Computed values

We ran DFT-r2SCAN on Mg2Rh5GeP2 (space group P4/mbm) and found that its reflectivity (450 nm) is 46 %, its reflectivity (550 nm) is 49 %, its reflectivity (633 nm) is 53 % and its reflectivity (650 nm) is 53 %.

When Mg2NiSn2 (space group No. 141) is calculated with DFT-r2SCAN, the reflectivity (450 nm) is 56 %, the reflectivity (550 nm) is 57 %, the reflectivity (633 nm) is 67 % and the reflectivity (650 nm) is 69 %.

When beta-tungsten monoboride (space group No. 63) is calculated with DFT-r2SCAN, the reflectivity (450 nm) is 60 %, the reflectivity (550 nm) is 60 %, the reflectivity (633 nm) is 65 % and the reflectivity (650 nm) is 66 %.

When Y5Ru2Au (space group No. 140) is calculated with DFT-r2SCAN, the reflectivity (450 nm) is 56 %, the reflectivity (550 nm) is 60 %, the reflectivity (633 nm) is 58 % and the reflectivity (650 nm) is 58 %.

When Sc2ZrCu4Ge4 (space group No. 71) is calculated with DFT-r2SCAN, the reflectivity (450 nm) is 50 %, the reflectivity (550 nm) is 51 %, the reflectivity (633 nm) is 49 % and the reflectivity (650 nm) is 49 %.

When LaTc2C2 (space group No. 70) is calculated with DFT-r2SCAN, the reflectivity (450 nm) is 44 %, the reflectivity (550 nm) is 46 %, the reflectivity (633 nm) is 54 % and the reflectivity (650 nm) is 53 %.

When BaLaIr (space group No. 164) is calculated with r2SCAN+rVV10, the reflectivity (450 nm) is 30 %, the reflectivity (550 nm) is 27 %, the reflectivity (633 nm) is 22 % and the reflectivity (650 nm) is 25 %.

We ran DFT-r2SCAN on Sc4AsSe4 (space group No. 87) and found that its reflectivity (450 nm) is 31 %, its reflectivity (550 nm) is 35 %, its reflectivity (633 nm) is 30 % and its reflectivity (650 nm) is 31 %.

We ran DFT-r2SCAN on Sr2Au3InGe4 (space group No. 115) and found that its reflectivity (450 nm) is 50 %, its reflectivity (550 nm) is 52 %, its reflectivity (633 nm) is 52 % and its reflectivity (650 nm) is 52 %.

We ran r2SCAN+rVV10 on Sc2HfSb3 (space group No. 139) and found that its reflectivity (450 nm) is 44 %, its reflectivity (550 nm) is 43 %, its reflectivity (633 nm) is 41 % and its reflectivity (650 nm) is 40 %.

When NbReSi (space group Ima2) is calculated with DFT-r2SCAN, the reflectivity (450 nm) is 54 %, the reflectivity (550 nm) is 57 %, the reflectivity (633 nm) is 55 % and the reflectivity (650 nm) is 54 %.

When MnAu5 (space group P4/mmm) is calculated with DFT-r2SCAN, the reflectivity (450 nm) is 47 %, the reflectivity (550 nm) is 58 %, the reflectivity (633 nm) is 78 % and the reflectivity (650 nm) is 80 %.

When Sr3BiS4 (space group No. 139) is calculated with r2SCAN+rVV10, the reflectivity (450 nm) is 11 %, the reflectivity (550 nm) is 18 %, the reflectivity (633 nm) is 62 % and the reflectivity (650 nm) is 64 %.

When MgPt6Al8 (space group No. 148) is calculated with DFT-r2SCAN, the reflectivity (450 nm) is 46 %, the reflectivity (550 nm) is 39 %, the reflectivity (633 nm) is 43 % and the reflectivity (650 nm) is 45 %.

When Zr2Ni2Bi (space group P4/mbm) is calculated with DFT-r2SCAN, the reflectivity (450 nm) is 56 %, the reflectivity (550 nm) is 54 %, the reflectivity (633 nm) is 54 % and the reflectivity (650 nm) is 55 %.

We ran DFT-r2SCAN on Ba2RuPdGa6 (space group No. 166) and found that its reflectivity (450 nm) is 52 %, its reflectivity (550 nm) is 51 %, its reflectivity (633 nm) is 48 % and its reflectivity (650 nm) is 48 %.

When Y2Rh4Cu2B (space group No. 139) is calculated with DFT-r2SCAN, the reflectivity (450 nm) is 54 %, the reflectivity (550 nm) is 51 %, the reflectivity (633 nm) is 52 % and the reflectivity (650 nm) is 54 %.

When BaSrNiZn (space group No. 160) is calculated with r2SCAN+rVV10, the reflectivity (450 nm) is 52 %, the reflectivity (550 nm) is 57 %, the reflectivity (633 nm) is 60 % and the reflectivity (650 nm) is 60 %.

When MgPd6Pt2 (space group No. 136) is calculated with DFT-r2SCAN, the reflectivity (450 nm) is 63 %, the reflectivity (550 nm) is 68 %, the reflectivity (633 nm) is 71 % and the reflectivity (650 nm) is 72 %.

When La2Ru2Ga2C (space group No. 12) is calculated with DFT-r2SCAN, the reflectivity (450 nm) is 48 %, the reflectivity (550 nm) is 47 %, the reflectivity (633 nm) is 47 % and the reflectivity (650 nm) is 47 %.

When Sn5As4Se (space group No. 12) is calculated with DFT-r2SCAN, the reflectivity (450 nm) is 71 %, the reflectivity (550 nm) is 72 %, the reflectivity (633 nm) is 67 % and the reflectivity (650 nm) is 65 %.

We ran DFT-r2SCAN on Ba2RuPtGa6 (space group R-3m) and found that its reflectivity (450 nm) is 50 %, its reflectivity (550 nm) is 49 %, its reflectivity (633 nm) is 51 % and its reflectivity (650 nm) is 51 %.

When La2Au3Sn6 (space group No. 107) is calculated with DFT-r2SCAN, the reflectivity (450 nm) is 59 %, the reflectivity (550 nm) is 60 %, the reflectivity (633 nm) is 58 % and the reflectivity (650 nm) is 58 %.

When IrCu4Zn3 (space group Immm) is calculated with DFT-r2SCAN, the reflectivity (450 nm) is 57 %, the reflectivity (550 nm) is 61 %, the reflectivity (633 nm) is 61 % and the reflectivity (650 nm) is 61 %.

When Y2ScInC (space group No. 123) is calculated with DFT-r2SCAN, the reflectivity (450 nm) is 51 %, the reflectivity (550 nm) is 50 %, the reflectivity (633 nm) is 47 % and the reflectivity (650 nm) is 47 %.

We ran DFT-r2SCAN on TaV (space group No. 63) and found that its reflectivity (450 nm) is 62 %, its reflectivity (550 nm) is 64 %, its reflectivity (633 nm) is 62 % and its reflectivity (650 nm) is 61 %.

When Sc5Ir6Ga (space group No. 71) is calculated with DFT-r2SCAN, the reflectivity (450 nm) is 36 %, the reflectivity (550 nm) is 52 %, the reflectivity (633 nm) is 58 % and the reflectivity (650 nm) is 59 %.

When RhPd4In5 (space group P4/mmm) is calculated with DFT-r2SCAN, the reflectivity (450 nm) is 41 %, the reflectivity (550 nm) is 39 %, the reflectivity (633 nm) is 53 % and the reflectivity (650 nm) is 57 %.

When YPd9Ga2 (space group No. 123) is calculated with DFT-r2SCAN, the reflectivity (450 nm) is 62 %, the reflectivity (550 nm) is 56 %, the reflectivity (633 nm) is 55 % and the reflectivity (650 nm) is 56 %.

We ran DFT-r2SCAN on NaTl (sodium thallide) (space group No. 63) and found that its reflectivity (450 nm) is 62 %, its reflectivity (550 nm) is 68 %, its reflectivity (633 nm) is 72 % and its reflectivity (650 nm) is 74 %.

We ran DFT-r2SCAN on CaRh2GeSi (space group No. 129) and found that its reflectivity (450 nm) is 46 %, its reflectivity (550 nm) is 56 %, its reflectivity (633 nm) is 62 % and its reflectivity (650 nm) is 63 %.

We ran DFT-r2SCAN on CrRh2O6 (space group No. 136) and found that its reflectivity (450 nm) is 33 %, its reflectivity (550 nm) is 26 %, its reflectivity (633 nm) is 21 % and its reflectivity (650 nm) is 20 %.